DFT results

compound; symmetry; system; method; optical constant n of the film at a wavelength of 279 nm; film k at 279 nm
MnFe3O5; Cmcm; gap: HSE06, wavelength: 279, period: 113, width: 34, height: 169; r²SCAN+U with the gap of HSE06, with independent particles; 2.41; 1.01